## Zn3TeS2 (Cmc21)
PBEsol results
volume of the conventional unit cell (24 atoms): 523.5 Å³
volume per atom: 21.81 Å³

## CsCr3F10 (#225)
PBE+U results
unit cell volume: 1334 Å³
number of atoms in the cell: 112

## TaMo5 (#164)
AM05 results
unit cell volume (6 atoms): 93.62 Å³

## Mo6PtAl (Pm-3)
PET-OMAD-S (machine-learned potential) results
unit-cell volume: 120.4 Å³
number of atoms in the cell: 8

## Li4Zn(CN2)C (#187)
r2SCAN results
unit-cell volume: 96.93 Å³
number of formula units Z: 1

## KSr3Ir8 (R32)
r2SCAN results
unit-cell volume (hexagonal axes): 874.8 Å³
number of atoms in the cell: 36
volume per atom: 24.30 Å³

## MgZnSc6Ti8N16 (#25)
r2SCAN results
unit-cell volume (32 atoms): 326.1 Å³
volume per atom: 10.19 Å³

## CoPd2PtNi8B4 (#8)
SevenNet-l3i5 (machine-learned potential) results
cell volume V (Z = 2): 326.5 Å³

## silver tetrathioarsenate (#121)
HSE06 results
cell volume V: 369.8 Å³
number of atoms in the cell: 16

## ordered Sc0.5In0.5N (#166)
PBE results
unit cell volume (hexagonal axes, 12 atoms): 147.0 Å³

## ordered W0.75Mo0.25 (#10)
PET-OMAD-S (machine-learned potential) results
volume of the conventional unit cell: 62.48 Å³
number of atoms in the cell: 4

## CdZnO2 (P-4m2)
WC results
cell volume V (4 atoms): 55.81 Å³

## ScMnPt4 (#216)
r2SCAN results
unit-cell volume (24 atoms): 409.7 Å³

## In3Al3P2As4 (P3m1)
AM05 results
unit-cell volume (Z = 1): 300.2 Å³

## VNi2 (#63)
r2SCAN results
unit cell volume: 134.5 Å³
number of atoms in the cell: 12

## jeppeite (potassium hexatitanate)
HSE06 results
unit cell volume: 530.0 Å³
number of atoms in the cell: 42

## Ti2MoAl (#225)
LDA results
unit-cell volume (Z = 4): 240.7 Å³
volume per atom: 15.05 Å³

## WCrO6 (#129)
PBEsol results
volume of the unit cell (Z = 2): 221.9 Å³
volume per atom: 13.87 Å³

## SnGe2Si2C (#8)
PBEsol results
volume of the conventional unit cell: 226.8 Å³
number of formula units Z: 2

## Ag2CuSn (#123)
PET-OMat-S (machine-learned potential) results
unit-cell volume: 71.51 Å³
number of formula units Z: 1

## Mo2Ir (#139)
vdW-DF2 results
cell volume V (6 atoms): 99.07 Å³
volume per atom: 16.51 Å³

## AsGa3N4 (#156)
revPBE+D3(BJ) results
cell volume V: 99.65 Å³
number of formula units Z: 1
volume per atom: 12.46 Å³

## Sr3Ca2Bi2O2 (P-4m2)
MACE-MPA-0 (machine-learned potential) results
unit-cell volume: 249.7 Å³
number of atoms in the cell: 9

## RbOsF6 (#166)
r2SCAN results
cell volume V (hexagonal axes, Z = 3): 394.8 Å³